According to DFT (r2SCAN), As₄Hf₂Pd₄V in Pm, No. 6 has a J_s of 0.085 T and a Fermi-level spin polarization of 52 %.

According to r²SCAN+rVV10, a-La₀.₅₄Al₀.₂₃Sr₀.₁₆Si₀.₀₇O₁.₄₆ (remark: a learned potential made the glass) has a volumetric mass density of 5.229 g/cm3, a modulus of elasticity of 78.733 GPa, a mean number of nearest neighbours around a cation of 5.931, an average bond length of 2.346 Å and a formation energy of -3.487 eV atom⁻¹.